formula, space group, theory, plasma energy [eV], square root of the mean-square Fermi velocity [×10⁵ m/s], product of electrical resistivity ρ and carrier mean free path λ [×10⁻¹⁶ Ω m²], minimum plasma energy ħω_p [eV], max. plasma freq. [eV], electrical resistivity times electron mean free path (ρ·λ) for transport along the best axis [×10⁻¹⁶ Ω m²]
Bi₂GaIn₉, P4/mmm, r²SCAN, 6.64, 10.3, 12.4, 6.43, 7.05, 11.8
Rh₃Sc₂Zr, P4/mmm, r²SCAN, 4.86, 4.96, 11.2, 4.63, 5.28, 10.2
GaInMg, P6̄2m, r²SCAN, 5.78, 9.01, 14.1, 4.74, 7.44, 9.18
Ni₂Pd₃Ti₃, Immm, r²SCAN, 2.79, 2.39, 17.4, 2.54, 3.03, 13.9